{"formula": "amorphous Ga16Se84", "xc": "r2SCAN+rVV10", "remark": "a learned potential made the glass; this method failed its lab check; its conductivities tend to be low", "Allen-Feldman thermal conductivity (600 K) [W/(m K)]": 0.150}
{"formula": "amorphous Si-Sr-O (cation ratio Si:Sr = 61:39)", "xc": "r2SCAN+rVV10", "remark": "a learned potential made the glass; this method failed its lab check; its conductivities tend to be low", "Allen-Feldman thermal conductivity (100 K) [W/(m K)]": 0.363, "Allen-Feldman thermal conductivity (150 K) [W/(m K)]": 0.461, "Allen-Feldman thermal conductivity (200 K) [W/(m K)]": 0.526, "Allen-Feldman thermal conductivity (250 K) [W/(m K)]": 0.572, "Allen-Feldman thermal conductivity (400 K) [W/(m K)]": 0.655, "Allen-Feldman thermal conductivity (500 K) [W/(m K)]": 0.686}